crystal & space group & system & theory & remark & calculated band gap E_g [eV] \\
\hline
Cd2Mg2SeS3 & C2 & - & TASK & - & 3.7 \\
MgCu2SiTe4 & Amm2 & - & HSE06 & - & 0.0 \\
Y4GaAsS2 & P2/m & - & r²SCAN & - & 0.0 \\
In4SnSe8 & R3m & - & HSEsol & - & 0.5 \\
AcRuGeN & P4/nmm & - & HSE06 & - & 0.0 \\
CsYCrCl6 & C2 & - & HSE06 & - & 3.4 \\
Pd2CuGa & P4/mmm & (001) in-plane biaxial strain of -1.6% & r²SCAN & - & 0.0 \\
Mn-cordierite (Mn2Al4Si5O18) & - & - & r²SCAN+U & - & 4.3 \\
szomolnokite (FeSO4·H2O) & C2/c & - & r²SCAN+D4 & - & 1.3 \\
C3H6S & P21/c & pressurized to 1.5 GPa & r²SCAN+D3(BJ) & - & 1.9 \\
β-HfMo2O8 & C2/c & - & HSE06 & - & 4.4 \\
Ag3PO4 & R3c & - & PBEsol+D3 & - & 0.6 \\
Rb3Y3HfS8 & R-3m & - & HSE06 & - & 2.9 \\
Y2MnNi & I41md & - & r²SCAN & - & 0.0 \\
Sr2CdBi2 & Cmc21 & - & HSE12s & - & 0.5 \\
UPdCu4 & F-43m & - & optB86b-vdW & - & 0.2 \\
Zr2CrAu & Fm-3m & at the lattice parameters of Zr2MoAu & WC & - & 0.0 \\
GaTeBr & Cmc21 & - & r²SCAN+rVV10 & - & 2.4 \\
K2CuNbS4 & Fddd & - & r²SCAN & - & 2.2 \\
α-ReO2 & - & - & HSE06 & - & 1.2 \\
C7H7N2O8Pr & P-1 & - & HSE06 & 4f levels left out & 4.4 \\
SnSH2 & Cm & - & rVV10 & - & 1.8 \\
HfZr2MoN4 & C2 & - & PBEsol & - & 0.0 \\
AlB2N3 & P-4m2 & - & LDA & - & 2.2 \\
SrCaZnSn & F-43m & - & HSE06 & - & 0.2 \\
Pr3Si2 & P4/mbm & - & r²SCAN & 4f levels left out & 0.0 \\
Mg6In2N & Fm-3m & - & HSE06 & - & 0.0 \\
Al31Ge16SbS16 & P2 & - & r²SCANh & - & 1.4 \\
Hg3Zn3SSe5 & P3m1 & +3.6% biaxial strain in the (0001) plane, other dimensions held & HSE06 & - & 0.5 \\
H4GeNCl3 & R3 & at 0.5 GPa & HSE06+D3 & - & 3.2 \\
Ca6PtAu & Amm2 & - & r²SCAN & - & 0.0 \\
FeCuC5N6O & I4mm & (110) in-plane biaxial strain of +1.6% & WC & - & 0.9 \\